Simulation summary

orthorhombic YPd$_5$Sn$_2$ (space group #71)
functional: DFT (r2SCAN)
reflectance at a wavelength of 450 nm: 47 %
reflectance at a wavelength of 550 nm: 52 %
reflectance at a wavelength of 633 nm: 54 %
reflectance at a wavelength of 650 nm: 53 %

Cu3InSe4 (space group I-42m)
functional: DFT (r2SCAN)
C$_{abs}$/V of a small sphere in water (400–700 nm): 8.9 μm²/μm³
C$_{abs}$/V of a small sphere in water (700–1350 nm): 32 μm²/μm³

trigonal Nb$_2$CTeSe (space group #156)
functional: r2SCAN+rVV10
Nb 4d contribution to N(E$_F$) in states per eV per Nb atom: 0.32
C 2p contribution to N(E$_F$) in states per eV per C atom: 0.022
Te 5s contribution to N(E$_F$) in states per eV per Te atom: 0.006
Te 5p contribution to N(E$_F$) in states per eV per Te atom: 0.17
Se 4p contribution to N(E$_F$) in states per eV per Se atom: 0.086

tetragonal LaRh$_2$GaSb (space group #129)
functional: DFT (r2SCAN)
Drude plasma frequency: 3.47 eV
root-mean-square Fermi velocity: 3.32 ×10⁵ m/s
λ × ρ$_0$: 14.6 ×10⁻¹⁶ Ω m²
minimum plasma frequency: 2.88 eV
plasma frequency along the direction where it is highest: 3.74 eV
best-axis ρλ: 12.4 ×10⁻¹⁶ Ω m²

1L-GaGeTe/1L-PtSeS
functional: r2SCAN+rVV10
E$_b$: 13.69 meV/Å²
interlayer spacing: 3.588 angstrom
interlayer dipole step: -0.229 eV

rhombohedral Ni$_2$GaSbO$_6$ (space group #146), evaluated at temperature T = 300 K
functional: r2SCAN+U
median mean free path of heat-carrying phonons: 71 nm
median heat-carrier speed: 3.7 km/s
τ$_{median}$ of heat-conducting phonons: 17 ps

NiAl(110) on GeO2(100) (rutile structure)
functional: r2SCAN+rVV10
interfacial separation: 1.42 angstrom

rutile stannic oxide (space group #136), Va$_{O}$-Sb$_{Sn}$ complex
functional: DFT (r2SCAN)
metastable (+3/+2) triple donor level above the valence band: 0.69 eV
metastable (+2/+1) double donor level above the valence band: 0.68 eV

rhombohedral TlSnCl$_3$ (thallium tin trichloride) (space group #161), Sn$_{Tl}^{0}$, calculated in a cell of 30 atoms
functional: DFT (PBEsol)
average outward relaxation of the first-neighbor shell around the defect: -0.292 angstrom
largest atomic shift in the host crystal: 1.146 angstrom

orthorhombic Y$_7$Ru$_2$Bi$_2$ (space group #44)
functional: DFT (r2SCAN)
electron occupation of the 6p subshell per bismuth atom: 3.8
Bi 6p-band center vs. E$_F$ (occupied states): -2.45 eV

monoclinic FeZrBr$_6$ (space group #15)
functional: r2SCAN+U+rVV10
EFG V$_{zz}$ (Fe): 19.9 ×10²¹ V/m²
EFG asymmetry (Fe): 0.10
EFG V$_{zz}$ (Zr): 0.71 ×10²¹ V/m²
EFG asymmetry (Zr): 0.44
magnitude of e²qQ/h at the Zr site: 3.04 MHz
max. NQR freq. (Zr): 0.880 MHz

ScBiO4 (space group Cmmm)
functional: DFT (PBEsol)
polycrystalline shear modulus in the Voigt-Reuss-Hill approximation: 72.24 GPa
isotropic Young's modulus in the Voigt–Reuss–Hill (VRH) scheme: 188.2 GPa
isotropic Poisson ratio (VRH): 0.302
speed of sound (longitudinal, polycrystalline): 6.117 km/s
S-wave velocity of the polycrystalline material: 3.256 km/s

AcMg2Pt (space group Cmcm)
functional: DFT (r2SCAN)
E$_f$: -0.73 eV atom⁻¹

tetragonal Ag$_2$CdTiS$_4$ (space group #121)
functional: DFT (r2SCAN)
energy offset between the first and second valence bands: 0.44 eV

BaPt2S3 (space group P41212), Y on Ba's site
functional: hybrid DFT (HSE06)
(+1/0) donor level above the valence band: 2.02 eV
(+1/0) donor level below the conduction band: 0.05 eV

tetragonal V$_5$Ga$_4$ (space group #139)
functional: DFT (r2SCAN)
density of electronic states at ε$_F$: 0.46 per eV per atom

trigonal Ru$_3$P$_2$ (space group #164)
functional: DFT (r2SCAN)
G: 96.7 GPa
modulus of elasticity: 255 GPa
Poisson's ratio σ: 0.32
mass density: 8.81 g/cm3
bulk modulus: 233 GPa
universal anisotropy factor A$_U$: 1.7

tetragonal Sr$_2$Ag$_3$AuAl$_4$ (space group #115)
functional: DFT (r2SCAN)
imaginary part of the dielectric constant due to interband transitions at 0.5 eV: 98
imaginary part of the dielectric constant due to interband transitions at 0.75 eV: 43
imaginary part of the dielectric constant due to interband transitions at 1 eV: 25
imaginary part of the dielectric constant due to interband transitions at 1.25 eV: 23
imaginary part of the dielectric constant due to interband transitions at 1.5 eV: 19
imaginary part of the dielectric constant due to interband transitions at 2 eV: 13

orthorhombic B$_5$N$_3$As$_2$ (space group #44)
functional: PET-MAD-S 1.6 (machine-learned potential)
polycrystalline shear modulus in the Voigt-Reuss-Hill approximation: 171.1 GPa
isotropic Young's modulus in the Voigt–Reuss–Hill (VRH) scheme: 401.7 GPa
isotropic Poisson ratio (VRH): 0.173
speed of sound (longitudinal, polycrystalline): 9.547 km/s
S-wave velocity of the polycrystalline material: 6.000 km/s
Debye characteristic temperature from elastic data: 960.3 K

rhombohedral Sr$_4$CaMg$_2$ (space group #166)
functional: DFT (r2SCAN)
EFG V$_{zz}$ (Ca): 0.73 ×10²¹ V/m²
EFG asymmetry (Ca): 0.00
magnitude of e²qQ/h at the Ca site: 0.725 MHz
max. NQR freq. (Ca): 0.155 MHz
EFG V$_{zz}$ (Mg): 0.57 ×10²¹ V/m²
EFG asymmetry (Mg): 0.00

tetragonal ScSbSe (space group #129)
functional: DFT (r2SCAN)
density of electronic states at ε$_F$: 0.40 per eV per atom

C7H5P (space group Pc), +1% uniaxial strain along [010]
functional: DFT (r2SCAN)
remark: doubtful: the cell may not be fully relaxed
calculated direct band gap: 3.536 eV

triclinic NiNb$_2$O$_6$ (nickel niobate) (space group #1)
functional: r2SCAN+U
electron effective mass along [1−10]: 0.93 mₑ
electron effective mass m$_e$* at 5° to [111]: 4.8 mₑ
electron effective mass m$_e$* at 8° to [11−1]: 8.1 mₑ

monoclinic BaZn$_2$ (001) surface (space group #15), outermost layer Zn, subsurface Ba
functional: DFT (r2SCAN)
surface energy σ: 0.64 J/m^2